Calculated properties

## Al1 B6 N7 in Fmm2, #42
PET-OMat-S+D3(BJ) (machine-learned potential) results
cell volume V (56 atoms): 517.0 Å³

## Na2PtC2 in P-3m1
DFT (PBE) results
cell volume V: 93.88 Å³
number of formula units Z: 1

## cubic Ca2Ge
r2SCAN meta-GGA results
cell volume V (Z = 4): 370.6 Å³
volume per atom: 30.88 Å³

## cubic SrTiO3 in Pm-3m, #221
DFT (PBE) results
cell volume V (Z = 1): 60.80 Å³